Task: estimate the r2SCAN meta-GGA result for Mg4IrZn2 (space group R-3m).
Answer: energy above the hull (EAH) 85 meV atom⁻¹, atomization energy per atom 2.63 eV/atom, electronic DOS g(E_F) 0.24 per eV per atom, bare electronic specific heat coefficient γ 3.92 mJ/(mol K²), crystallographic density D_x 5.59 g cm⁻³ and formation energy with SOC -0.209 eV/atom

Q: What does r2SCAN meta-GGA give for BaSrMnCu2As2O2 (space group I4mm)?
A: The energy above the hull (EAH) is 15 meV atom⁻¹, the atomization energy per atom is 4.39 eV/atom, the electronic DOS g(E_F) is 0.29 per eV per atom, the bare electronic specific heat coefficient γ is 6.12 mJ/(mol K²) and the crystallographic density D_x is 6.30 g cm⁻³.

Task: estimate the r2SCAN meta-GGA result for Ra2CeIrO6 (space group Fm-3m).
Answer: energy above the hull (EAH) 0.0 meV atom⁻¹, atomization energy per atom 5.71 eV/atom, electronic DOS g(E_F) 0.41 per eV per atom, bare electronic specific heat coefficient γ 9.6 mJ/(mol K²), crystallographic density D_x 9.48 g cm⁻³ and formation energy with SOC -2.625 eV/atom

Task: estimate the r2SCAN meta-GGA result for La2IrCu (space group P21/m).
Answer: energy above the hull (EAH) 1 meV atom⁻¹, atomization energy per atom 5.26 eV/atom, electronic DOS g(E_F) 0.74 per eV per atom, bare electronic specific heat coefficient γ 7.00 mJ/(mol K²), crystallographic density D_x 9.06 g cm⁻³ and formation energy with SOC -0.530 eV/atom

Task: estimate the r2SCAN meta-GGA result for Sc2ZrAg (space group Imm2).
Answer: energy above the hull (EAH) 101 meV atom⁻¹, atomization energy per atom 4.20 eV/atom, electronic DOS g(E_F) 0.71 per eV per atom, bare electronic specific heat coefficient γ 6.72 mJ/(mol K²) and crystallographic density D_x 5.49 g cm⁻³

Task: estimate the r2SCAN meta-GGA result for La2RhZn4Ga3 (space group P-4m2).
Answer: energy above the hull (EAH) 78 meV atom⁻¹, atomization energy per atom 3.32 eV/atom, electronic DOS g(E_F) 0.39 per eV per atom, bare electronic specific heat coefficient γ 9.3 mJ/(mol K²) and crystallographic density D_x 7.35 g cm⁻³

Task: estimate the r2SCAN meta-GGA result for TiCuSn2 (space group P4/nmm).
Answer: energy above the hull (EAH) 73 meV atom⁻¹, atomization energy per atom 3.89 eV/atom, electronic DOS g(E_F) 0.66 per eV per atom, bare electronic specific heat coefficient γ 6.24 mJ/(mol K²), crystallographic density D_x 7.77 g cm⁻³ and formation energy with SOC -0.116 eV/atom

Task: estimate the r2SCAN meta-GGA result for CoPtAl2 (space group P4/mmm).
Answer: energy above the hull (EAH) 36 meV atom⁻¹, atomization energy per atom 5.19 eV/atom, electronic DOS g(E_F) 0.27 per eV per atom, bare electronic specific heat coefficient γ 2.52 mJ/(mol K²), crystallographic density D_x 9.88 g cm⁻³ and formation energy with SOC -0.772 eV/atom

Task: estimate the r2SCAN meta-GGA result for Gd3Os (space group Pnma).
Answer: energy above the hull (EAH) 0.0 meV atom⁻¹, electronic DOS g(E_F) 0.68 per eV per atom, bare electronic specific heat coefficient γ 6.36 mJ/(mol K²), crystallographic density D_x 10.06 g cm⁻³ and formation energy with SOC -0.165 eV/atom

Q: What does r2SCAN meta-GGA give for Ti2MnPtC (space group P4/mmm)?
A: The energy above the hull (EAH) is 132 meV atom⁻¹, the atomization energy per atom is 5.89 eV/atom, the electronic DOS g(E_F) is 0.76 per eV per atom, the bare electronic specific heat coefficient γ is 9.00 mJ/(mol K²), the crystallographic density D_x is 8.81 g cm⁻³ and the formation energy with SOC is -0.711 eV/atom.

Task: estimate the r2SCAN meta-GGA result for Ca3Rh4Al12 (space group P6_3/mmc).
Answer: energy above the hull (EAH) 0.0 meV atom⁻¹, atomization energy per atom 4.51 eV/atom, electronic DOS g(E_F) 0.27 per eV per atom, bare electronic specific heat coefficient γ 12.0 mJ/(mol K²) and crystallographic density D_x 4.44 g cm⁻³

Q: What does r²SCAN+rVV10 give for La5Sn2OSe (space group P4/mmm)?
A: The energy above the hull (EAH) is 84 meV atom⁻¹, the atomization energy per atom is 5.36 eV/atom, the electronic DOS g(E_F) is 0.61 per eV per atom, the bare electronic specific heat coefficient γ is 12.96 mJ/(mol K²), the crystallographic density D_x is 6.36 g cm⁻³ and the formation energy with SOC is -1.630 eV/atom.

Task: estimate the r2SCAN meta-GGA result for HfNiIrIn (space group F-43m).
Answer: energy above the hull (EAH) 57 meV atom⁻¹, atomization energy per atom 5.72 eV/atom, electronic DOS g(E_F) 0.31 per eV per atom, bare electronic specific heat coefficient γ 2.92 mJ/(mol K²), crystallographic density D_x 13.9 g cm⁻³ and formation energy with SOC -0.579 eV/atom

Q: What does r2SCAN meta-GGA give for Zr2TiSn (space group P4/mmm)?
A: The energy above the hull (EAH) is 68 meV atom⁻¹, the atomization energy per atom is 5.19 eV/atom, the electronic DOS g(E_F) is 0.88 per eV per atom, the bare electronic specific heat coefficient γ is 8.24 mJ/(mol K²), the crystallographic density D_x is 6.80 g cm⁻³ and the formation energy with SOC is -0.355 eV/atom.

Task: estimate the r2SCAN meta-GGA result for MnTa3S8 (space group P63mc).
Answer: energy above the hull (EAH) 27 meV atom⁻¹, atomization energy per atom 5.30 eV/atom, electronic DOS g(E_F) 0.29 per eV per atom, bare electronic specific heat coefficient γ 8.2 mJ/(mol K²), crystallographic density D_x 5.82 g cm⁻³ and formation energy with SOC -1.073 eV/atom

Q: What does r2SCAN meta-GGA give for MgTi4N2S (space group P-6m2)?
A: The energy above the hull (EAH) is 122 meV atom⁻¹, the atomization energy per atom is 5.51 eV/atom, the electronic DOS g(E_F) is 0.61 per eV per atom, the bare electronic specific heat coefficient γ is 11.44 mJ/(mol K²) and the crystallographic density D_x is 4.27 g cm⁻³.

Task: estimate the r2SCAN meta-GGA result for YPt3Al5 (space group Pnma).
Answer: energy above the hull (EAH) 0.0 meV atom⁻¹, atomization energy per atom 5.45 eV/atom, electronic DOS g(E_F) 0.31 per eV per atom, bare electronic specific heat coefficient γ 6.66 mJ/(mol K²), crystallographic density D_x 8.78 g cm⁻³ and formation energy with SOC -1.098 eV/atom

Task: estimate the r2SCAN meta-GGA result for FrNa4Hg3F12 (space group Im-3).
Answer: energy above the hull (EAH) 23 meV atom⁻¹, electronic DOS g(E_F) 0.76 per eV per atom, bare electronic specific heat coefficient γ 35.8 mJ/(mol K²), crystallographic density D_x 6.29 g cm⁻³ and formation energy with SOC -2.218 eV/atom

Q: What does r²SCAN+U+rVV10 give for AgMn2I6 (space group P-31m)?
A: The energy above the hull (EAH) is 66 meV atom⁻¹, the electronic DOS g(E_F) is 0.53 per eV per atom, the bare electronic specific heat coefficient γ is 11.25 mJ/(mol K²), the crystallographic density D_x is 5.50 g cm⁻³ and the formation energy with SOC is -0.552 eV/atom.

Q: What does r2SCAN meta-GGA give for Cr2RhC (space group R-3m)?
A: The energy above the hull (EAH) is 77 meV atom⁻¹, the atomization energy per atom is 5.01 eV/atom, the electronic DOS g(E_F) is 0.88 per eV per atom, the bare electronic specific heat coefficient γ is 8.32 mJ/(mol K²) and the crystallographic density D_x is 8.15 g cm⁻³.

Q: What does r2SCAN meta-GGA give for ZrNiRhAu (space group Pmmm)?
A: The energy above the hull (EAH) is 21 meV atom⁻¹, the atomization energy per atom is 5.40 eV/atom, the electronic DOS g(E_F) is 0.15 per eV per atom, the bare electronic specific heat coefficient γ is 1.40 mJ/(mol K²), the crystallographic density D_x is 12.21 g cm⁻³ and the formation energy with SOC is -0.623 eV/atom.

Task: estimate the r2SCAN meta-GGA result for V4SnC2Sb (space group P-6m2).
Answer: energy above the hull (EAH) 90 meV atom⁻¹, atomization energy per atom 5.33 eV/atom, electronic DOS g(E_F) 0.62 per eV per atom, bare electronic specific heat coefficient γ 11.76 mJ/(mol K²), crystallographic density D_x 7.15 g cm⁻³ and formation energy with SOC -0.366 eV/atom

Task: estimate the r²SCAN+U result for K2TaWO6 (space group Fm-3m).
Answer: energy above the hull (EAH) 21 meV atom⁻¹, electronic DOS g(E_F) 0.13 per eV per atom, bare electronic specific heat coefficient γ 3.2 mJ/(mol K²), crystallographic density D_x 7.20 g cm⁻³ and DOS at the Fermi level (SOC included) 0.16 per eV per atom

Q: What does r²SCAN+U give for Ta3VO8 (space group Cm)?
A: The energy above the hull (EAH) is 95 meV atom⁻¹, the electronic DOS g(E_F) is 0.10 per eV per atom, the bare electronic specific heat coefficient γ is 2.6 mJ/(mol K²), the crystallographic density D_x is 7.55 g cm⁻³ and the formation energy with SOC is -2.923 eV/atom.

Q: What does r2SCAN meta-GGA give for Nb2VFe3 (space group R-3m)?
A: The energy above the hull (EAH) is 0.0 meV atom⁻¹, the atomization energy per atom is 5.34 eV/atom, the electronic DOS g(E_F) is 0.62 per eV per atom, the bare electronic specific heat coefficient γ is 8.70 mJ/(mol K²) and the crystallographic density D_x is 8.07 g cm⁻³.

Task: estimate the r²SCAN+rVV10 result for SrPa2Se5 (space group I4/mcm).
Answer: energy above the hull (EAH) 20 meV atom⁻¹, atomization energy per atom 5.47 eV/atom, electronic DOS g(E_F) 0.41 per eV per atom, bare electronic specific heat coefficient γ 7.84 mJ/(mol K²), crystallographic density D_x 7.63 g cm⁻³ and formation energy with SOC -1.832 eV/atom

Task: estimate the r2SCAN meta-GGA result for CaAu11Al (space group C2/m).
Answer: energy above the hull (EAH) 15 meV atom⁻¹, atomization energy per atom 3.61 eV/atom, electronic DOS g(E_F) 0.27 per eV per atom, bare electronic specific heat coefficient γ 8.3 mJ/(mol K²), crystallographic density D_x 15.22 g cm⁻³ and formation energy with SOC -0.280 eV/atom

Task: estimate the r2SCAN meta-GGA result for Pd3PtIn4 (space group R-3m).
Answer: energy above the hull (EAH) 42 meV atom⁻¹, atomization energy per atom 4.00 eV/atom, electronic DOS g(E_F) 0.32 per eV per atom, bare electronic specific heat coefficient γ 6.00 mJ/(mol K²), crystallographic density D_x 11.55 g cm⁻³ and formation energy with SOC -0.541 eV/atom

Task: estimate the r2SCAN meta-GGA result for SrAuIn4 (space group Pmma).
Answer: energy above the hull (EAH) 91 meV atom⁻¹, atomization energy per atom 2.86 eV/atom, electronic DOS g(E_F) 0.42 per eV per atom, bare electronic specific heat coefficient γ 5.88 mJ/(mol K²), crystallographic density D_x 7.83 g cm⁻³ and formation energy with SOC -0.396 eV/atom

Q: What does r2SCAN meta-GGA give for Hf2Nb3Si4 (space group P2_1/c)?
A: The energy above the hull (EAH) is 0.0 meV atom⁻¹, the atomization energy per atom is 6.50 eV/atom, the electronic DOS g(E_F) is 0.32 per eV per atom, the bare electronic specific heat coefficient γ is 6.75 mJ/(mol K²), the crystallographic density D_x is 8.41 g cm⁻³ and the formation energy with SOC is -0.863 eV/atom.

Q: What does r2SCAN meta-GGA give for RhAuSn4 (space group Pbam)?
A: The energy above the hull (EAH) is 90 meV atom⁻¹, the atomization energy per atom is 3.81 eV/atom, the electronic DOS g(E_F) is 0.32 per eV per atom, the bare electronic specific heat coefficient γ is 4.56 mJ/(mol K²), the crystallographic density D_x is 9.59 g cm⁻³ and the formation energy with SOC is -0.166 eV/atom.

Q: What does r2SCAN meta-GGA give for Ag3F (space group Pmm2)?
A: The energy above the hull (EAH) is 87 meV atom⁻¹, the atomization energy per atom is 2.92 eV/atom, the electronic DOS g(E_F) is 0.17 per eV per atom, the bare electronic specific heat coefficient γ is 1.60 mJ/(mol K²) and the crystallographic density D_x is 8.86 g cm⁻³.